DFT results

LiMg2PtIn2 (space group F222) by PBE → conventional cell volume 478.3 Å³, number of formula units Z 4
Cs2GeSb2 (space group C2/c, no. 15) by r2SCAN+rVV10 → volume of the unit cell 832.2 Å³, number of atoms in the cell 20
KLi2MnO3 (space group Cmcm) by PBE+U → volume of the unit cell 358.4 Å³, number of formula units Z 4
RuIr (space group I41/amd) by PET-MAD-S 1.6 (machine-learned potential) → unit cell volume 111.3 Å³, number of formula units Z 4